First-principles data

compound; symmetry; functional; result
Cd2Sc3InO8; R-3m; PBEsol; "cell volume (hexagonal axes) 550.3 Å³; number of formula units Z 3"
monoclinic Cd(OH)2·4H2O; C2, #5; r2SCAN+rVV10; "volume of the unit cell 272.7 Å³; number of atoms in the cell 34; volume per atom 8.020 Å³"
monoclinic Fe2PtNi; P2/m, #10; MACE-MPA-0 (machine-learned potential); unit cell volume (4 atoms) 51.53 Å³
tetragonal Ba2LaTaO6; P4/mmm, #123; PBE; "unit cell volume 170.1 Å³; number of atoms in the cell 10"